First-principles data

compound, symmetry, functional, result
SrCaIn2Al2Te8, P422, hybrid DFT (HSE06), cell volume 482.8 Å³; number of atoms in the cell 14; volume per atom 34.48 Å³
MnGeO4, I4_1md, r2SCAN+U+rVV10, cell volume (Z = 4) 221.8 Å³; volume per atom 9.240 Å³
Zr4Mn, I4/m, DFT-PBEsol, cell volume 195.3 Å³; number of formula units Z 2
Zr6CN, P-31c, DFT (r2SCAN), cell volume 299.5 Å³; number of atoms in the cell 16
BaIrBr6, R-3m, DFT (LDA), cell volume (hexagonal axes) 657.2 Å³; number of atoms in the cell 24
BaBeS2, I-42d, hybrid DFT (HSE06), cell volume 349.6 Å³; number of formula units Z 4
Mg5TiAl2, C222, MACE-MPA-0 (machine-learned potential), cell volume 318.5 Å³; number of atoms in the cell 16; volume per atom 19.91 Å³
HfZrSe4, I-4m2, rSCAN, cell volume 320.8 Å³; number of atoms in the cell 12